Compound  Symmetry  Theory  Remark  Result
PtAg2Cl6  P-31m  r2SCAN+rVV10  -  total spin moment 0.00 μB/formula unit
Ca6Si2O  P21/c  r2SCAN+rVV10  -  total magnetic moment 0.00 μB per formula unit
LuCuCdZnTe4  R3m  r2SCAN+rVV10  -  total magnetic moment 0.00 μB per formula unit
Ag2SeO4  Fddd  HSE06  -  net moment per formula unit 0.00 μB
WFeBi2  Cm  r2SCAN+rVV10  the magnetic order is undecided  net moment per formula unit 2.6 μB
GaNb3C2  P63/mmc  r²SCAN  -  net magnetic moment 0.00 μB per formula unit
Au2Na9Sb4  R-3m  r²SCAN  -  magnetic moment 0.00 μB per formula unit
IrCo  Pnma  HSE06  -  magnetic moment per formula unit 3.13 μB